Q: What does r2SCAN+rVV10 give for cubic Ti₃AlN (100) on top of tetragonal CuMnAs (001)?
A: The work of interfacial separation is 3.15 J/m², the d_min (film–substrate) is 2.41 Å and the work function of Ti₃AlN minus that of CuMnAs is -0.77 eV.

Task: estimate the r2SCAN+rVV10 result for trigonal Ge₂As₂Te₅ (0001) on top of rhombohedral SbI₃ (0001).
Answer: work of interfacial separation 0.255 J/m², d_min (film–substrate) 3.98 Å and potential step due to the interface dipole 0.127 eV

Task: estimate the r2SCAN+rVV10 result for tetragonal BaMoO₄ (112) on top of monoclinic LaNbO₄ (010).
Answer: work of interfacial separation 0.915 J/m², d_min (film–substrate) 2.50 Å and potential step due to the interface dipole -0.300 eV

Task: estimate the r2SCAN+rVV10 result for Ta (110) bonded to Zr-terminated SrZrO₃ (101) (remark: this method failed a lab check: a work of adhesion's change between two substrates).
Answer: work of separation (WoS) 1.98 J/m², adhesion energy Wad (capped at twice the metal's surface energy) 1.98 J/m² and wetting angle 108 degrees

Q: What does r2SCAN+rVV10 give for cubic AgI (110) on top of tetragonal HfSiO₄ (100), fit 2?
A: The work of interfacial separation is 0.261 J/m², the d_min (film–substrate) is 2.27 Å and the potential step due to the interface dipole is 0.253 eV.

Task: estimate the r2SCAN+rVV10 result for orthorhombic LaYO₃ (100) on top of orthorhombic ScAlN₂ (010) [wurtzite (10-10)].
Answer: work of interfacial separation 2.01 J/m², d_min (film–substrate) 1.99 Å and potential step due to the interface dipole 0.601 eV

Q: What does r2SCAN+rVV10 give for Fm-3m CrN(100) on Pm-3m Mg3NF3(100)?
A: The work of interfacial separation is 2.72 J/m², the d_min (film–substrate) is 2.13 Å and the potential step due to the interface dipole is 1.05 eV.

Task: estimate the r2SCAN+rVV10 result for tetragonal Zr₂Ni (211) on top of orthorhombic HfTe₅ (010).
Answer: work of interfacial separation 2.24 J/m², d_min (film–substrate) 2.51 Å and work function of Zr₂Ni minus that of HfTe₅ -0.851 eV

Q: What does r2SCAN+rVV10 give for cubic YPt₃ (100) on top of tetragonal Bi₂O₂Se (101) (remark: this method failed a lab check: work of separation)?
A: The work of interfacial separation is 1.84 J/m².

Task: estimate the r2SCAN+rVV10 result for I4/mmm La2O2Te(103) on F-43m InP(110).
Answer: work of interfacial separation 0.644 J/m², d_min (film–substrate) 2.22 Å and potential step due to the interface dipole -1.00 eV

Task: estimate the r2SCAN+rVV10 result for cubic Li₃NbO₄ (110) on top of cubic GaAs (110).
Answer: work of interfacial separation 0.570 J/m², d_min (film–substrate) 2.01 Å and potential step due to the interface dipole -1.46 eV

Q: What does r2SCAN+rVV10 give for Fddd TiGe2(111) on P63/mmc Mo2GaC(0001)?
A: The work of interfacial separation is 3.69 J/m², the d_min (film–substrate) is 2.48 Å and the work function of TiGe₂ minus that of Mo₂GaC is -0.303 eV.

Q: What does r2SCAN+rVV10 give for TiAl (101) bonded to AlF₃ (10−10) (remark: this method failed a lab check: a work of adhesion's change between two substrates)?
A: The work of separation (WoS) is 1.11 J/m², the adhesion energy Wad (capped at twice the metal's surface energy) is 1.11 J/m² and the wetting angle is 117 degrees.

Task: estimate the r2SCAN+rVV10 result for Fe (110) bonded to C-terminated MoC (0001).
Answer: work of separation (WoS) 6.72 J/m², adhesion energy Wad (capped at twice the metal's surface energy) 5.68 J/m², wetting angle 0 degrees and interlayer distance at the interface 1.24 Å

Task: estimate the r2SCAN+rVV10 result for cubic BP (111)B on top of tetragonal HfO₂ (101), fit 2.
Answer: work of interfacial separation 1.56 J/m², d_min (film–substrate) 1.58 Å and potential step due to the interface dipole 2.34 eV

Task: estimate the r2SCAN+rVV10 result for P63/mmc C(0001) on P4/mmm MnPd(110).
Answer: work of interfacial separation 0.533 J/m², d_min (film–substrate) 2.69 Å and work function of C minus that of MnPd 0.241 eV

Task: estimate the r2SCAN+rVV10 result for orthorhombic CrB (010) on top of monoclinic Al₂O₃ (100) (remark: this method failed a lab check: work of separation).
Answer: work of interfacial separation 2.48 J/m²

Q: What does r2SCAN+rVV10 give for tetragonal Cu₂ZnSnS₄ (100) on top of monoclinic Y₂MoO₆ (100)?
A: The work of interfacial separation is 1.17 J/m², the d_min (film–substrate) is 1.93 Å and the potential step due to the interface dipole is 0.38 eV.

Q: What does r2SCAN+rVV10 give for Pnma BaCu2S2(001) on R-3c Al2O3(0001)?
A: The work of interfacial separation is 1.34 J/m², the d_min (film–substrate) is 2.29 Å and the potential step due to the interface dipole is -0.510 eV.

Q: What does r2SCAN+rVV10 give for cubic ZrC (100) on top of cubic ScPtSb (110) (remark: this method failed a lab check: work of separation)?
A: The work of interfacial separation is 1.52 J/m².

Q: What does r2SCAN+rVV10 give for cubic Rb₂PtCl₆ (110) on top of cubic Ge (110), fit 2?
A: The work of interfacial separation is 0.529 J/m², the d_min (film–substrate) is 2.24 Å and the potential step due to the interface dipole is 1.40 eV.

Q: What does r2SCAN+rVV10 give for Co (0001) bonded to 4H-type SiC (11−20) (remark: this method failed its lab check)?
A: The work of separation (WoS) is 3.39 J/m², the adhesion energy Wad (capped at twice the metal's surface energy) is 3.39 J/m² and the wetting angle is 71 degrees.
In the lab, Co on SiC shows a work of adhesion of 1.858 J/m² (ceramic, 1803 K, liquid metal with 42.1 at% Si, reaction-bonded SiC, sessile drop contact angle).

Task: estimate the r2SCAN+rVV10 result for cubic BP (110) on top of orthorhombic MgB₄ (101).
Answer: work of interfacial separation 1.90 J/m², d_min (film–substrate) 1.90 Å and potential step due to the interface dipole 2.03 eV

Q: What does r2SCAN+rVV10 give for orthorhombic TaB (010) on top of TiO₂ (100) (P4₂/mnm) (remark: this method failed a lab check: work of separation)?
A: The work of interfacial separation is 2.83 J/m².

Q: What does r2SCAN+rVV10 give for I4/mmm In(101) on P-31m Ta2N(0001)?
A: The work of interfacial separation is 2.90 J/m², the d_min (film–substrate) is 2.91 Å and the work function of In minus that of Ta₂N is -0.935 eV.

Task: estimate the r2SCAN+rVV10 result for tetragonal In (101) on top of hexagonal Ta₅N₆ (0001).
Answer: work of interfacial separation 1.98 J/m², d_min (film–substrate) 2.88 Å and work function of In minus that of Ta₅N₆ -0.0407 eV

Q: What does r2SCAN+rVV10 give for tetragonal In (101) on top of cubic Ti₃AlN (111)?
A: The work of interfacial separation is 2.42 J/m², the d_min (film–substrate) is 2.66 Å and the work function of In minus that of Ti₃AlN is -0.671 eV.

Task: estimate the r2SCAN+rVV10 result for rhombohedral CaCN₂ (01-12) on top of monoclinic BiVO₄ (010).
Answer: work of interfacial separation 0.776 J/m², d_min (film–substrate) 2.36 Å and potential step due to the interface dipole -0.884 eV

Task: estimate the r2SCAN+rVV10 result for tetragonal SrHBr (001) on top of cubic SrTiO₃ (100).
Answer: work of interfacial separation 0.308 J/m², d_min (film–substrate) 2.97 Å and potential step due to the interface dipole -0.0150 eV

Q: What does r2SCAN+rVV10 give for TiO₂ (100) (P4₂/mnm) on top of orthorhombic SnS (100)?
A: The work of interfacial separation is 0.341 J/m², the d_min (film–substrate) is 2.86 Å and the potential step due to the interface dipole is 0.577 eV.

Task: estimate the r2SCAN+rVV10 result for trigonal SnSe₂ (0001) on top of trigonal MgBr₂ (0001), fit 2.
Answer: work of interfacial separation 0.187 J/m², d_min (film–substrate) 3.60 Å and potential step due to the interface dipole 0.0678 eV

Q: What does r2SCAN+rVV10 give for Cmmm BiTi8O7(010) on Cmcm NiB(110)?
A: The work of interfacial separation is 2.72 J/m², the d_min (film–substrate) is 2.62 Å and the work function of BiTi₈O₇ minus that of NiB is -1.68 eV.